| Crystal | Space group | Method | Result |
|---|---|---|---|
| cerium iridium boride CeIr2B2 | Fddd | r2SCAN | n(Ce 5d) per atom summed over filled states 2.0; mean energy of the filled cerium 5d states measured from the Fermi level -3.33 eV; n(Ce 4f) per atom summed over filled states 1.2; mean energy of the filled cerium 4f states measured from the Fermi level -0.53 eV; n(Ir 5d) per atom summed over filled states 7.8; mean energy of the filled iridium 5d states measured from the Fermi level -4.12 eV |
| titanium copper silicide Ti3Cu4Si6 | I4/mmm | r2SCAN | n(Ti 3d) per atom summed over filled states 3.2; mean energy of the filled titanium 3d states measured from the Fermi level -2.07 eV; n(Cu 3d) per atom summed over filled states 9.7; mean energy of the filled copper 3d states measured from the Fermi level -4.15 eV; n(Si 3p) per atom summed over filled states 3.1; mean energy of the filled silicon 3p states measured from the Fermi level -4.14 eV |
| manganese titanium telluride MnTiTe3 | R-3 | r2SCAN+rVV10 | n(Te 5p) per atom summed over filled states 4.6; mean energy of the filled tellurium 5p states measured from the Fermi level -3.13 eV |
| titanium gallium carbide Ti5Ga2C3 | R-3m | r2SCAN | n(C 2p) per atom summed over filled states 3.4; mean energy of the filled carbon 2p states measured from the Fermi level -3.36 eV |
| cesium potassium indium chloride Cs2KInCl5 | Cmc21 | r2SCAN+rVV10 | n(In 5p) per atom summed over filled states 1.1; n(Cl 3p) per atom summed over filled states 5.6; mean energy of the filled chlorine 3p states measured from the Fermi level -3.54 eV |
| Rb2MgZnBi2 | Ibam | r2SCAN+rVV10 | n(Bi 6p) per atom summed over filled states 4.7; centroid of the occupied Bi 6p PDOS (E_VBM = 0) -1.82 eV |
| Hg3AsSe4Br | P63mc | r2SCAN+rVV10 | n(Hg 5d) per atom summed over filled states 9.9; centroid of the occupied Hg 5d PDOS (E_VBM = 0) -6.28 eV; n(As 4s) per atom summed over filled states 1.8; centroid of the occupied As 4s PDOS (E_VBM = 0) -10.25 eV; n(As 4p) per atom summed over filled states 2.9; n(Se 4p) per atom summed over filled states 4.6 |
| gadolinium molybdenum oxide Gd2Mo4O15 | P-1 | r2SCAN | n(O 2p) per atom summed over filled states 4.7; centroid of the occupied O 2p PDOS (E_VBM = 0) -2.10 eV |
| Pd-Pt-Al compound PdPtAl | P63/mmc | r2SCAN | n(Pd 4d) per atom summed over filled states 9.3; mean energy of the filled palladium 4d states measured from the Fermi level -3.52 eV; n(Pt 5d) per atom summed over filled states 9.1; mean energy of the filled platinum 5d states measured from the Fermi level -3.27 eV; n(Al 3p) per atom summed over filled states 2.1; mean energy of the filled aluminum 3p states measured from the Fermi level -4.22 eV |
| Y-Rh-Sn compound YRh4Sn3 | R-3m | r2SCAN | n(Y 4d) per atom summed over filled states 2.0; mean energy of the filled yttrium 4d states measured from the Fermi level -2.96 eV; n(Rh 4d) per atom summed over filled states 8.5; mean energy of the filled rhodium 4d states measured from the Fermi level -2.68 eV; n(Sn 5s) per atom summed over filled states 1.3; mean energy of the filled tin 5s states measured from the Fermi level -8.62 eV |
| yttrium iridium germanide Y3Ir4Ge13 | Pm-3n | r2SCAN | n(Y 4d) per atom summed over filled states 2.1; mean energy of the filled yttrium 4d states measured from the Fermi level -3.61 eV; n(Ir 5d) per atom summed over filled states 8.0; mean energy of the filled iridium 5d states measured from the Fermi level -3.75 eV; n(Ge 4s) per atom summed over filled states 1.5; mean energy of the filled germanium 4s states measured from the Fermi level -8.72 eV |
| Na-Pd-Pb compound NaPdPb | Fmmm | r2SCAN | n(Pd 4d) per atom summed over filled states 9.4; mean energy of the filled palladium 4d states measured from the Fermi level -2.83 eV; n(Pb 6s) per atom summed over filled states 1.7; mean energy of the filled lead 6s states measured from the Fermi level -8.65 eV; n(Pb 6p) per atom summed over filled states 2.7; mean energy of the filled lead 6p states measured from the Fermi level -2.61 eV |